| compound | symmetry | theory | nearest-neighbour V–O distance [Å] | nearest-neighbour Cu–O distance [Å] |
|---|---|---|---|---|
| CuV3O8 | Cm, monoclinic | r2SCAN meta-GGA | 1.61 | 1.90 |